Calculated properties

formula, space group, case, method, remark, result
monoclinic YGeF₇, "P2₁, #4", -, r2SCAN meta-GGA, -, effective mass m_n* for electrons 3° away from [10−1] 0.77 mₑ; electron effective mass m_e* along the b direction 0.81 mₑ; effective mass m_n* for electrons 14° away from [101] 0.98 mₑ
cubic LaMgCu₄, "F-43m, #216", -, the RPA on formation and cohesion (on r2SCAN's orbitals), -, RPA formation energy -0.16 eV atom⁻¹
CdMn2O4, I41/amd, -, r2SCAN meta-GGA, -, maximum local magnetic moment 3.25 μB; μ_0M_s 0.00 T; energy of the lowest non-ferromagnetic order relative to the ferromagnetic state -61 meV per magnetic atom
Ca5Si2N6, C2/m, holes, HSE06 with spin–orbit coupling, -, Seebeck coefficient S at room temperature and doping concentration 1e+18 cm⁻³ 622 μV/K; Seebeck coefficient S at room temperature and doping concentration 1e+19 cm⁻³ 424 μV/K; Seebeck coefficient S at room temperature and doping concentration 1e+20 cm⁻³ 231 μV/K; Seebeck coefficient S at room temperature and doping concentration 1e+21 cm⁻³ 75 μV/K
h-BN, -, "germanium atom occupying a boron lattice site (GeB), at the allowed chemical potentials that minimize its formation energy", r2SCAN+rVV10 with HSE06 band edges, "The perfect crystal gains by a distortion that a defect or a carrier set off in another calculation, so it is probably unstable at 0 K, and these numbers are for the undistorted form", formation energy E_f of the defect with charge 0 for a Fermi level at the top of the valence band 3.87 eV; formation energy E_f of the defect with charge -1 for a Fermi level at the top of the valence band 6.72 eV
cubic RhAu₃, "Pm-3m, #221", -, DFT-LDA, -, N(E) within ~0.4 eV of E_F 0.998 states/eV per atom; G_H 33.10 GPa; polycrystalline Young's modulus (Hill) 94.42 GPa; highest zone-center phonon frequency of the computed cell 186.2 1/cm; ΔE_mix vs. Fm-3m Au and Fm-3m Rh 179.4 meV/atom; Poisson's ratio (Voigt–Reuss–Hill average) 0.426
PuSe, R-3m, -, r2SCAN meta-GGA, -, "ħω_p (intraband, unscreened) 0.97 eV; lowest bare plasma energy over all polarisations 0.54 eV; lowest plasmon energy 12.77 eV; −ε′/ε″ (633 nm) 0.18; absorptance averaged over the solar spectrum in the opaque limit 54 %; visible light transmittance of a 10 nm film 55 %"
tungstenite (WS₂), "P6₃/mmc, #194", -1.5% [1-100] uniaxial strain, r2SCAN+D3(BJ), -, strain averaged over the two transverse directions 0.278 %